Calculations on orthorhombic LaCuPt$_2$Zn$_2$ [Cccm] with SevenNet-0 (machine-learned potential) yield a cell volume V of 428.7 Å³ and a number of atoms in the cell of 24.
With PET-OMAD-S (machine-learned potential), we obtain for half-Heusler MgNiBi a cell volume V of 236.1 Å³ and a number of formula units Z of 4.
With HSE, we obtain for Mo2Al3 [P4/m] a cell volume V of 149.6 Å³ and a number of formula units Z of 2.
With SOGGA11, we obtain for orthorhombic Hg$_4$CdSe$_4$Te [Imm2] a cell volume V of 672.9 Å³ and a number of formula units Z of 2.
With r²SCAN, we obtain for hexagonal HfTaPd$_6$ [P6$_3$/mmc] a cell volume V (Z = 2) of 247.8 Å³ and a volume per atom of 15.49 Å³.
With optB88-vdW, we obtain for carobbiite (potassium fluoride) a cell volume V of 151.9 Å³ and a number of formula units Z of 4.
With GGA-PBEsol, we obtain for orthorhombic SrCa$_2$Se$_3$ [Immm] a cell volume V of 321.4 Å³ and a number of formula units Z of 2.
Calculations on monoclinic FeMn$_2$Ni [P2/m] with GGA-PBEsol (remark: doubtful) yield a cell volume V (Z = 1) of 42.47 Å³ and a volume per atom of 10.62 Å³.
Calculations on tetragonal Mg$_5$OSe$_4$ [I$\bar{4}$m2] with HSE yield a cell volume V (20 atoms) of 441.6 Å³.
Calculations on tetragonal AuCuBi [P4/nmm] with GGA-PBE yield a cell volume V (Z = 2) of 125.2 Å³.
Calculations on rock-salt tantalum carbide [Fm$\bar{3}$m] with MACE-MPA-0 (machine-learned potential) yield a cell volume V of 89.30 Å³ and a number of atoms in the cell of 8.
Calculations on trigonal Ba$_3$CaGe$_2$O$_9$ [P$\bar{3}$m1] with MACE-MPA-0 (machine-learned potential) yield a cell volume V of 213.1 Å³ and a number of atoms in the cell of 15.
Calculations on tetragonal CsYCdN$_2$ [P$\bar{4}$m2] with r²SCAN yield a cell volume V (Z = 1) of 124.1 Å³.
With GGA-PBEsol, we obtain for zircon-type LuVO4 [I41/amd] a cell volume V of 304.7 Å³ and a number of formula units Z of 4.
With r²SCAN+rVV10, we obtain for Rb4(N3)3I [I4/mmm] a cell volume V of 612.6 Å³, a number of formula units Z of 2 and a volume per atom of 21.88 Å³.
With r²SCAN+rVV10, we obtain for monoclinic K$_2$CrBr$_4$ [C2/m] a cell volume V of 507.2 Å³, a number of atoms in the cell of 14 and a volume per atom of 36.23 Å³.
Calculations on monoclinic LaAg(CO$_3$)$_2$ [C2/c] with r²SCAN yield a cell volume V of 549.2 Å³, a number of atoms in the cell of 40 and a volume per atom of 13.73 Å³.
With SCAN, we obtain for cubic HfZrAl$_4$ [F$\bar{4}$3m] a cell volume V (24 atoms) of 413.0 Å³ and a volume per atom of 17.21 Å³.
With HSE06+D3, we obtain for trigonal CuFeGaRhO$_5$ [P3m1] a cell volume V (Z = 1) of 97.56 Å³.
With r²SCAN, we obtain for orthorhombic ZrSi (zirconium monosilicide) [Immm] a cell volume V of 1650 Å³ and a number of formula units Z of 46.
With r²SCAN+U, we obtain for monoclinic CsVF$_5$ [C2/c] a cell volume V (28 atoms) of 525.3 Å³ and a volume per atom of 18.76 Å³.
With r²SCAN+rVV10, we obtain for tetragonal K$_3$TlCl$_4$ [I4/mmm] a cell volume V of 493.3 Å³, a number of formula units Z of 2 and a volume per atom of 30.83 Å³.
With GGA-PBEsol, we obtain for rhombohedral MgZnSn$_2$O$_6$ [R3] a cell volume V (hexagonal axes) of 337.7 Å³, a number of formula units Z of 3 and a volume per atom of 11.26 Å³.
With r²SCAN, we obtain for hexagonal BaLiSi [P6$_3$/mmc] a cell volume V (Z = 2) of 174.6 Å³ and a volume per atom of 29.11 Å³.